* orthorhombic MnFe2Al3 [Cmmm]: LDA (remark: doubtful: it includes the strain energy of another functional's geometry) energy of formation -0.23 eV per atom
* KLiPbO3 [P21/m]: HSE06 calculated band gap 2.68 eV
* hexagonal CaCuBi [P63/mmc]: r²SCAN calculated band gap 0.00 eV
* orthorhombic BaNdGaO4 [P212121], Ga-site Si: r2SCAN with HSE06 band edges unpaired electrons (charge +1) 0.00, unpaired electrons (charge 0) 1, unpaired electrons (charge -1) 0.00